Calculations on PtSi in contact with Cd₂SeTe (001) with r²SCAN yield an interfacial energy of 0.823 J m⁻². With r²SCAN, we obtain for ZrVSi in contact with H-terminated diamond (100) an interfacial energy of 1.82 J m⁻². With r²SCAN, we obtain for Mg in contact with O-terminated diamond (110) an interfacial energy of -2.21 J m⁻². With r²SCAN, we obtain for ScSn₂ in contact with InGaAs₂ (110) an interfacial energy of 0.14 J m⁻². With r²SCAN, we obtain for Mo5Si3 on Si(111), with segregated Ge an interfacial energy of 1.36 J m⁻². With r²SCAN, we obtain for LaIr₂ in contact with ZnO (101̄0) an interfacial energy of -1.09 J m⁻². With r²SCAN, we obtain for Mo₂C in contact with Cd₂SeTe (001) an interfacial energy of 1.98 J m⁻². Calculations on Er₃Si₅ in contact with Si (100), with interfacial F with r²SCAN yield an interfacial energy of -0.06 J m⁻². With r²SCAN, we obtain for Ca₂N in contact with AlGaN₂ (0001) an interfacial energy of 0.88 J m⁻². With r²SCAN, we obtain for Zn in contact with Ga₂AsSb (001) an interfacial energy of 0.588 J m⁻². Calculations on IrTe₂ in contact with GaSb (100) with r²SCAN yield an interfacial energy of 0.64 J m⁻². With r²SCAN, we obtain for TaNi2Ga on GaAs(001) an interfacial energy of 0.94 J m⁻². Calculations on YIr in contact with GaN (0001̄) with r²SCAN yield an interfacial energy of 0.89 J m⁻². Calculations on PtSi in contact with Si (110), with interfacial Mg with r²SCAN yield an interfacial energy of 0.49 J m⁻². Calculations on Sc₃RuC₄ in contact with Si (111) with r²SCAN yield an interfacial energy of 0.36 J m⁻². With r²SCAN, we obtain for Ir₂Si in contact with Si (110), with interfacial F an interfacial energy of -1.24 J m⁻². With r²SCAN, we obtain for Y₃Au₂ in contact with CdSe (0001) an interfacial energy of -1.69 J m⁻². With r²SCAN, we obtain for Nb3Pt on Si(110) an interfacial energy of 0.32 J m⁻². With r²SCAN, we obtain for AuGa in contact with Ge (100) an interfacial energy of 0.68 J m⁻². With r²SCAN, we obtain for SrGe on Si(111) an interfacial energy of 0.30 J m⁻². Calculations on ZrIr2 on Si(001) with r²SCAN yield an interfacial energy of -0.06 J m⁻². With r²SCAN, we obtain for CuS₂ in contact with AlN (0001) an interfacial energy of 1.19 J m⁻². With r²SCAN, we obtain for ScPt₃ in contact with GaN (0001̄) an interfacial energy of 1.41 J m⁻². Calculations on NbCo2Ga on 3C-SiC(110) with r²SCAN yield an interfacial energy of 2.19 J m⁻². Calculations on IrSi in contact with Si (110), with interfacial Se with r²SCAN yield an interfacial energy of 0.95 J m⁻². Calculations on Y in contact with 3C-SiC (100) with r²SCAN yield an interfacial energy of 0.76 J m⁻². With r²SCAN, we obtain for TiPt₃ in contact with GaAs (100) an interfacial energy of 0.56 J m⁻². With r²SCAN, we obtain for HfGe on O-terminated diamond(111) an interfacial energy of -5.30 J m⁻². With r²SCAN, we obtain for Al on ZnSe(110) an interfacial energy of 0.36 J m⁻². With r²SCAN, we obtain for Zr in contact with AlGaSb₂ (110) an interfacial energy of -0.527 J m⁻². With r²SCAN, we obtain for PtCoO₂ in contact with ZnO (0001̄) an interfacial energy of -0.14 J m⁻². Calculations on ScGe in contact with Ge (110) with r²SCAN yield an interfacial energy of 0.75 J m⁻².